orthorhombic Al₁₀NiCo₃Ti₂ (#38), uniaxially strained by +1.6% along [010], zero transverse strain | HSE06 hybrid DFT | density of states N(E) averaged over approximately E_F ± 0.4 eV 0.293 states/eV per atom | energy relative to the unstrained structure 3.142 meV/atom | uniaxial stress (tension positive) 4.535 GPa
tetragonal Co₃RhMn₄ (#139) | r2SCAN meta-GGA | density of states N(E) averaged over approximately E_F ± 0.4 eV 0.754 states/eV per atom | spin polarization P close to the Fermi level 57.74 % | maximum spin magnetic moment on a single atom 3.242 Bohr magnetons
Ag5Al (Pmmn), Zn substituting for Al, 1 in 4 | HISS | density of states N(E) averaged over approximately E_F ± 0.4 eV 0.240 states/eV per atom
hexagonal CuYMg (#189) | HSE06 hybrid DFT | density of states N(E) averaged over approximately E_F ± 0.4 eV 0.697 states/eV per atom
rhombohedral Al₄Cu₂Fe (#160), ordered, space group R3m, 75% unlike pairs | r2SCAN meta-GGA (remark: doubtful: the average over energy may be far from the value at the Fermi level itself, and can even change the other way) | density of states N(E) averaged over approximately E_F ± 0.4 eV 0.371 states/eV per atom
monoclinic CdIrSr₂ (#8) | HSE06 hybrid DFT | density of states N(E) averaged over approximately E_F ± 0.4 eV 0.532 states/eV per atom
Sc5CSe4 (I4/m), neutral C interstitial, 30-atom cell | HSE06 hybrid DFT | density of states N(E) averaged over approximately E_F ± 0.4 eV 0.329 states/eV per atom
monoclinic AlInS₂ (#12), iodine at the sulfur position (2-fold site), on 1 of 16 sublattice sites | DFT-LDA | density of states N(E) averaged over approximately E_F ± 0.4 eV 0.060 states/eV per atom
trigonal CuNi₂Sc₃ (#164), (0001) in-plane biaxial strain of -0.8% | HISS | density of states N(E) averaged over approximately E_F ± 0.4 eV 0.497 states/eV per atom | energy relative to the unstrained structure 1.160 meV/atom | mean in-plane stress σ_∥ (positive = tensile) -1.414 GPa
tetragonal PbCu₈Ca₄GeAs₆ (#121) | OFR2 | density of states N(E) averaged over approximately E_F ± 0.4 eV 0.278 states/eV per atom
cubic Rh₃Pu (#221), neutral plutonium monovacancy, 32-site supercell | DFT (PBEsol) (remark: doubtful) | density of states N(E) averaged over approximately E_F ± 0.4 eV 2.004 states/eV per atom | spin polarization P close to the Fermi level 57.96 % | total magnetization of the cell 21.97 Bohr magnetons
orthorhombic PtNbTa₂S₈ (#25) | TM | density of states N(E) averaged over approximately E_F ± 0.4 eV 0.530 states/eV per atom
cubic PdPtZr₆ (#200), hafnium at the zirconium position, on 1 of 24 sublattice sites | r2SCAN meta-GGA | density of states N(E) averaged over approximately E_F ± 0.4 eV 1.053 states/eV per atom
Nb3WMn8 (P3m1) | r2SCAN meta-GGA | density of states N(E) averaged over approximately E_F ± 0.4 eV 1.353 states/eV per atom
cubic Au₄GeSb₃ (#221), neutral germanium-on-gold antisite (next to 6 Sb), 32-site supercell | v2-sregTM (remark: doubtful) | density of states N(E) averaged over approximately E_F ± 0.4 eV 0.478 states/eV per atom
TaAu5 (Amm2), Mo substituting for Ta, 1 in 6 | r2SCAN+SOC | density of states N(E) averaged over approximately E_F ± 0.4 eV 0.508 states/eV per atom